| Compound | Symmetry | Theory | Result |
|---|---|---|---|
| RhZnF6 | R-3, no. 148 | PBEsol+U | electronic permittivity 3.47; ionic permittivity 3.53; refractive index 1.86; birefringence 0.077; reflectance below the gap 0.091; electronic polarisability 10.7 Å³ per formula unit |
| TlSmTe2 | R-3m | r2SCAN and r2SCAN+rVV10 | electronic permittivity 9.12; ionic permittivity 11.4; refractive index 3.02; birefringence 0.039; reflectance below the gap 0.252; electronic polarisability 24.4 Å³ per formula unit |
| sodium lithium tetraborate | Fdd2, no. 43 | r2SCAN | electronic permittivity 2.50; ionic permittivity 3.53; refractive index 1.58; birefringence 0.055; reflectance below the gap 0.051; electronic polarisability 9.51 Å³ per formula unit |
| Ga4Ba3O9 | P-1, no. 2 | PBE0 | electronic permittivity 3.07; lowest optical vibration at Γ 49 cm⁻¹; highest vibration at Γ, with the longitudinal shift 768 cm⁻¹ |